| Formula | Symmetry | Method | C$_{16}$ [GPa] |
|---|---|---|---|
| tetragonal Na$_4$IrO$_4$ | I4/m, no. 87 | DFT (r2SCAN) | -8.1 |